Simulation summary

* CoVO3 [P-1]: r2SCAN+U second-order elastic constant C11 343 GPa, second-order elastic constant C12 160 GPa, second-order elastic constant C13 125 GPa, second-order elastic constant C22 276 GPa, second-order elastic constant C23 120 GPa, second-order elastic constant C33 270 GPa
* C4H18B10N2 [C2/c]: r2SCAN+rVV10 second-order elastic constant C46 -1.4 GPa
* rhombohedral MgGa2TiO6 [R3]: DFT-r2SCAN second-order elastic constant C11 357 GPa, second-order elastic constant C12 169 GPa, second-order elastic constant C13 119 GPa, second-order elastic constant C33 330 GPa, second-order elastic constant C44 80.6 GPa, second-order elastic constant C14 21.3 GPa
* monoclinic La3CF5 [C2/c]: DFT-r2SCAN second-order elastic constant C44 45.4 GPa, second-order elastic constant C55 35.3 GPa, second-order elastic constant C66 35.9 GPa, second-order elastic constant C15 0.2 GPa, second-order elastic constant C25 2.1 GPa, second-order elastic constant C35 0.1 GPa
* C16H12MnN8 [C2/c]: r2SCAN+rVV10 second-order elastic constant C44 6.2 GPa, second-order elastic constant C55 9.2 GPa, second-order elastic constant C66 2.5 GPa, second-order elastic constant C15 10.9 GPa, second-order elastic constant C25 4.3 GPa, second-order elastic constant C35 10.0 GPa
* monoclinic Cu8O7 [Cm]: DFT-r2SCAN second-order elastic constant C11 248 GPa, second-order elastic constant C12 94.4 GPa, second-order elastic constant C13 148 GPa, second-order elastic constant C22 205 GPa, second-order elastic constant C23 59.1 GPa, second-order elastic constant C33 163 GPa
* monoclinic cupric selenite (CuSeO3) [P2_1/c]: DFT-r2SCAN second-order elastic constant C11 88.0 GPa, second-order elastic constant C12 28.5 GPa, second-order elastic constant C13 30.7 GPa, second-order elastic constant C22 61.8 GPa, second-order elastic constant C23 31.9 GPa, second-order elastic constant C33 96.6 GPa
* Hg5TeSe4 [P3m1]: r2SCAN+rVV10 second-order elastic constant C11 66.1 GPa, second-order elastic constant C12 45.6 GPa, second-order elastic constant C13 36.5 GPa, second-order elastic constant C33 79.8 GPa, second-order elastic constant C44 9.8 GPa, second-order elastic constant C14 0.8 GPa
* monoclinic KBa2P5O15 [Pc]: DFT-r2SCAN second-order elastic constant C46 3.5 GPa
* tetragonal MgCrIr4Ga2 [P4/mmm]: DFT-r2SCAN second-order elastic constant C11 412 GPa, second-order elastic constant C12 120 GPa, second-order elastic constant C13 161 GPa, second-order elastic constant C33 359 GPa, second-order elastic constant C44 146 GPa, second-order elastic constant C66 88.6 GPa
* hexagonal Mg3BeAl8O16 [P6_3mc]: DFT-r2SCAN second-order elastic constant C11 375 GPa, second-order elastic constant C12 136 GPa, second-order elastic constant C13 98.1 GPa, second-order elastic constant C33 421 GPa, second-order elastic constant C44 103 GPa
* monoclinic BiIn2CrS6 [P2_1/m]: r2SCAN+rVV10 second-order elastic constant C11 58.4 GPa, second-order elastic constant C12 15.6 GPa, second-order elastic constant C13 9.5 GPa, second-order elastic constant C22 86.2 GPa, second-order elastic constant C23 20.0 GPa, second-order elastic constant C33 52.3 GPa
* tetragonal ordered ZnGe0.5Si0.5N2 [I-4]: DFT-r2SCAN second-order elastic constant C16 1.4 GPa
* monoclinic AsP5 [Cm]: r2SCAN+rVV10 and r2SCAN second-order elastic constant C44 53.3 GPa, second-order elastic constant C55 12.7 GPa, second-order elastic constant C66 14.0 GPa, second-order elastic constant C15 3.4 GPa, second-order elastic constant C25 2.3 GPa, second-order elastic constant C35 5.7 GPa
* cubic Ta4Ni2N [Fd-3m]: DFT-r2SCAN second-order elastic constant C11 427 GPa, second-order elastic constant C12 177 GPa, second-order elastic constant C44 127 GPa
* orthorhombic Ba2Lu2O5 [Ima2]: DFT-r2SCAN second-order elastic constant C44 51.4 GPa, second-order elastic constant C55 47.0 GPa, second-order elastic constant C66 49.2 GPa
* orthorhombic Lu3Cu4Ge4 [Immm]: DFT-r2SCAN second-order elastic constant C11 215 GPa, second-order elastic constant C12 75.6 GPa, second-order elastic constant C13 56.1 GPa, second-order elastic constant C22 194 GPa, second-order elastic constant C23 62.5 GPa, second-order elastic constant C33 223 GPa
* monoclinic LaMgPtAl [C2/m]: DFT-r2SCAN second-order elastic constant C11 88.0 GPa, second-order elastic constant C12 59.2 GPa, second-order elastic constant C13 40.7 GPa, second-order elastic constant C22 125 GPa, second-order elastic constant C23 67.1 GPa, second-order elastic constant C33 101 GPa
* monoclinic Ta2NiTe6 [C2/m]: r2SCAN+rVV10 second-order elastic constant C46 -8.7 GPa
* Na2PbO2 [Pbcn]: DFT-r2SCAN second-order elastic constant C44 27.7 GPa, second-order elastic constant C55 6.4 GPa, second-order elastic constant C66 7.9 GPa
* orthorhombic PtAu2Al6 [Immm]: DFT-r2SCAN second-order elastic constant C11 190 GPa, second-order elastic constant C12 101 GPa, second-order elastic constant C13 81.0 GPa, second-order elastic constant C22 167 GPa, second-order elastic constant C23 104 GPa, second-order elastic constant C33 189 GPa
* tetragonal La4Ru [I4_1/amd]: DFT-r2SCAN second-order elastic constant C11 60.9 GPa, second-order elastic constant C12 25.9 GPa, second-order elastic constant C13 20.4 GPa, second-order elastic constant C33 37.7 GPa, second-order elastic constant C44 16.2 GPa, second-order elastic constant C66 16.1 GPa
* Zr3Co2Au [P4/mmm]: DFT-r2SCAN second-order elastic constant C11 194 GPa, second-order elastic constant C12 96.5 GPa, second-order elastic constant C13 111 GPa, second-order elastic constant C33 202 GPa, second-order elastic constant C44 56.6 GPa, second-order elastic constant C66 50.5 GPa
* Li4PbPdO6 [C2]: DFT-r2SCAN second-order elastic constant C44 35.5 GPa, second-order elastic constant C55 40.3 GPa, second-order elastic constant C66 52.0 GPa, second-order elastic constant C15 8.8 GPa, second-order elastic constant C25 -25.2 GPa, second-order elastic constant C35 -8.5 GPa